{"formula": "Gd₂OSeF₂", "sg": "P6₃/m, No. 176", "case": "at 300 K", "xc": "r²SCAN", "frequency below which heat is carried (50%) [cm-1]": 50, "frequency below which heat is carried (90%) [cm-1]": 132}